Simulation summary

Task: estimate the DFT-PBE result for CrReMn2H2 (C2/m).
Answer: shear modulus 159 GPa and Young's modulus 395 GPa

Q: What does DFT-r2SCAN give for MnNiGe (F-43m)?
A: The shear modulus is 49 GPa and the Young's modulus is 130 GPa.

Task: estimate the DFT-r2SCAN result for tungsten pentaboride (P-6m2).
Answer: shear modulus 230.3 GPa and Young's modulus 546 GPa

Task: estimate the DFT-PBE result for Ta3NbIrPt3 (Pmm2) (no spin).
Answer: shear modulus 68 GPa and Young's modulus 186 GPa